In on Sn's site in beta-SnS (Cmcm) was studied in r2SCAN+rVV10 with HSE06 band edges (remark: By its imaginary polar vibration the perfect crystal would distort at 0 K, and these numbers are for the undistorted form), where its trap depth E_c − E_t (+1/−1) equals 0.41 eV.
Within r2SCAN with HSE06 band edges, the Ni(Be) defect in barylite-1O (Be2BaSi2O7) is found to have a trap depth E_c − E_t (+2/+1) of 7.57 eV, a trap level E_t − E_v (+1/0) of 2.14 eV, a trap depth E_c − E_t (+1/0) of 5.50 eV, a trap level E_t − E_v (0/−1) of 5.02 eV and a trap depth E_c − E_t (0/−1) of 2.61 eV.